First-principles data

| compound | symmetry | case | functional | theoretical bandgap [eV] |
|---|---|---|---|---|
| YbOCl | R-3m | - | DFT-HSE06 | 4.3 |
| ordered Hf0.5Zr0.5N | P-6m2 | P-6m2 before relaxation | revTPSS | 0.0 |
| K4BN2Cl | P63/mmc | - | DFT-r2SCAN | 0.8 |
| CuPO2 | I-42d | constrained to the CuBO2 lattice | DFT-r2SCAN | 0.0 |
| Al11O15N | P1 | - | DFT-HSE06 | 6.0 |
| pyrochlore Lu2Sn2O7 | - | - | an optimally tuned hybrid with spin-orbit coupling | 5.2 |
| CsSbSe2 | P21/c | structure from r2SCAN with the rVV10 vdW correction | G0W0@r2SCAN | 2.4 |
| In2Al2AsBi3 | P3m1 | - | LC-ωPBE | 3.8 |